Computed values

formula & space group & theory & vibrational free energy at 50 K [meV atom⁻¹] & vibrational free energy at 100 K [meV atom⁻¹] & vibrational free energy at 200 K [meV atom⁻¹] & vibrational free energy at 298 K [meV atom⁻¹] & vibrational free energy at 600 K [meV atom⁻¹] & vibrational free energy at 1000 K [meV atom⁻¹] \\
\hline
Zn$_7$P$_{10}$ & Fdd2 & r²SCAN & 43 & 40 & 25 & 0.0 & -117 & -330 \\
C$_8$H$_{16}$Ba$_2$O$_{14}$ & P$\bar{1}$ & r2SCAN+rVV10 & 189 & 187 & 180 & 169 & 110 & -9 \\
La2ThS5 & Pnma & r²SCAN & 32 & 28 & 10 & -19 & -152 & -386 \\
Rb2MgH4 & Pnma & r²SCAN & 87 & 83 & 67 & 44 & -58 & -245 \\
Y$_2$AgF$_7$ & R$\bar{3}$m & r²SCAN & 43 & 40 & 25 & 0.0 & -116 & -328 \\
ordered Cd$_{0.8}$Zn$_{0.2}$O & R3m & r²SCAN & 48 & 44 & 28 & 3 & -114 & -325 \\
kagome iron monostannide & P6/mmm & r²SCAN & 29 & 25 & 5 & -26 & -164 & -406 \\
Y$_2$Si$_4$CN$_6$ & P2$_1$/c & r²SCAN & 96 & 95 & 89 & 79 & 16 & -119 \\
LaY$_3$O$_6$ & Ia$\bar{3}$ & r²SCAN & 56 & 54 & 44 & 26 & -68 & -250 \\
CaMg$_2$Sb$_2$ & P$\bar{3}$m1 & r2SCAN+rVV10 & 29 & 25 & 4 & -27 & -166 & -410 \\
CuNiF4 & P21/c & r2SCAN+U & 52 & 50 & 39 & 19 & -80 & -270 \\
holmium(III) selenide (Ho$_2$Se$_3$) & Fddd & r2SCAN+rVV10 & 23 & 17 & -7 & -43 & -196 & -460 \\